## FeCoSn4 [I422]
DFT-PBEsol results
volume of the unit cell (12 atoms): 214.4 Å³

## red bronze KMo3O9
SCAN results
volume of the conventional unit cell (Z = 4): 703.0 Å³